Computed values

Crystal  Symmetry  Case  Functional  Remark  Result
BaSb (barium antimonide)  P-6m2  -  r2SCAN+rVV10 and r2SCAN  signs depend on the cell's orientation  piezoelectric charge constant (d22) -3.5 pC/N
Sr-Mg-Al compound SrMg3Al2  C2/m  -  DFT (r2SCAN)  -  volume per atom 26 Å³/atom
ZrTa2Se6 (zirconium tantalum selenide)  C2/m  -  r2SCAN+rVV10  -  electronic density of states N(E_F) with SO coupling 0.48 per eV per atom
Ba3Au4Ge2 (barium gold germanide)  C2/m  -  DFT (r2SCAN)  -  E_f -0.7 eV per atom
monoclinic ZrO2  P21/c  Si on Zr's site next to interstitial H  DFT (r2SCAN)  a level of Si_Zr–H_i may be missing  metastable donor level (+1/0) above E_v 3.82 eV; metastable acceptor level (0/-1) above E_v 1.65 eV
Hf-Ir-Cu compound HfIrCu4  F-43m  -  DFT (r2SCAN)  -  CIE L* 76; a* value -2; CIELAB b* (+ yellow, − blue) -3; C*_ab 4
glassy C–H (85 at.% C and 15 at.% H, density 2.180 g/cm³)  -  -  r2SCAN+rVV10  a learned potential made the glass  300 K min. thermal conductivity (Cahill-Pohl) 1.9 W/(m K); Cahill–Pohl κ_min(T → ∞) 3.6 W/(m K); v_L 11.7 km/s; v_T 6.79 km/s
NbRuBi  F-43m  -  hybrid DFT (HSE06)  -  E_f -0.3 eV per atom
K2Pb2Te2S  C2/m  -  hybrid DFT (HSE06)  -  theoretical band gap E_g 1.2 eV
Co-Ni compound CoNi8  I4/mmm  double counting: fixed, bands: r2scan, kelvin: 600  r2SCAN+DMFT at 600 K with a fixed double counting  -  DMFT magnetic-ion character of the band-edge states (lesser of the two edge values, 0 if there is no gap or a broad band defines it) 0.00 %; mean persistent Co moment (DMFT) 1.07 Bohr magnetons
LaRuCrSi2 (lanthanum ruthenium chromium silicide)  I-4m2  -  PET-OMat-S (machine-learned potential)  -  elastic constant C44 77.86 GPa; ν_VRH 0.261; speed of sound (longitudinal, polycrystalline) 5.507 km/s; polycrystalline shear wave velocity 3.131 km/s; Debye temperature Θ_D from the average sound velocity 395.8 K
Hf-Rh-Al compound Hf4RhAl  I422  -  DFT (r2SCAN)  -  average volume of hafnium atoms by Bader partitioning 18.7 Å^3; average volume of rhodium atoms by Bader partitioning 25.0 Å^3; average volume of aluminum atoms by Bader partitioning 17.3 Å^3
CdPb3Se4 (cadmium lead selenide)  Pm-3m  -  HSEsol  doubtful: the cell and its end members may not have kept one structure  E_mix (ref. PbSe and CdSe, both Fm-3m) 46.55 meV per atom
Ba-In-Ga compound BaIn3Ga  I4mm  -  DFT (r2SCAN)  -  ε_2^inter(0.5 eV) 54; ε_2^inter(0.75 eV) 26; ε_2^inter(1 eV) 25; ε_2^inter(1.25 eV) 27; ε_2^inter(1.5 eV) 30; ε_2^inter(2 eV) 26
Al3AsSb2  P3m1  -  DFT-PBEsol  -  lowest ω_opt(Γ) (< 0 if imaginary) 44.39 1/cm; orientation-averaged phonon thermal conductivity at 300 K 27.11 W/(m K); κ_L (⊥ c, 300 K) 28.60 W/(m K); c-axis lattice thermal conductivity at 300 K 24.12 W/(m K); isotopically pure lattice thermal conductivity κ_pure at 300 K, averaged over x, y and z 27.52 W/(m K)
RbBiH2F8  P-1  -  hybrid DFT (HSE06)  -  theoretical band gap E_g 5.1 eV
CsBi6NiGe4Te18  P-3m1  -  r2SCAN+rVV10  -  volume per atom 42 Å³/atom
Ti3MoCo2  Fmm2  -  DFT-PBEsol  -  speed of sound (longitudinal, polycrystalline) 5.781 km/s; polycrystalline shear wave velocity 2.319 km/s; Debye temperature Θ_D from the average sound velocity 325.4 K
La4Au3Zn  P4/mmm  at 8 GPa  DFT (r2SCAN)  -  lowest ω_opt(Γ) (< 0 if imaginary) 34.75 1/cm
K2YbI4 (potassium ytterbium iodide)  I4/mmm  -  r2SCAN+rVV10  -  volume per atom 46 Å³/atom
Cu3AsSeS3  Cm  -  DFT (r2SCAN)  -  magnetic moment 0.0 μB per atom
SnMgSSe  -  2D sheet, under an in-plane biaxial strain of +1.5%  DFT-PBEsol  -  avg. NN distance r_NN 2.561 Å; vertical distance between the top and bottom atoms 4.661 Å; minimum first-shell distance around Se 2.759 Å; longest center-to-vertex distance in the Se coordination polyhedron 2.759 Å
FeZn13  C2/m  (110) surface, ending in Zn over 2 Zn  DFT (r2SCAN)  -  γ_surf 1.0 J/m2
Ru3Al2Si3 (ruthenium aluminum silicide)  P-1  aluminum on the ruthenium site, 2i, frac. coords. 0.37 0.03 0.23, growth conditions minimizing the defect's E_form  r2SCAN with HSE06 band edges  further charges may be stable  ΔE_f(q = +1) with the Fermi energy at the VBM 1.93 eV; ΔE_f(q = 0) with the Fermi energy at the VBM 2.38 eV